Computed values

zinc-blende InP [F-43m], Cd on In's site next to Cd on In's site / DFT-r2SCAN / complex binding energy (> 0 is attractive) for Cd_In (q = -1) + Cd_In (q = -1) -> (Cd_In–Cd_In) (q = -2): -0.29 eV